First-principles data

At the PBEsol+DMFT level, neutral V_Ca (site 5 of 5) in monoclinic Ca5MnP4 in Cm, monoclinic (30 atoms per supercell) (remark: not the ground state) shows a largest lasting moment of a d shell in the paramagnet of 4.563 μB and a largest instantaneous moment of a d shell of 4.618 μB.